compound & space group & theory & calculated smallest direct band-gap energy Eg,dir [eV] & calculated band-gap energy (incl. SOC) [eV] & calculated lowest direct bandgap including spin-orbit interaction [eV] \\
\hline
Na2LiY3Se6 & C2/m & HSE06 hybrid DFT & 3.11 & 2.47 & 3.07 \\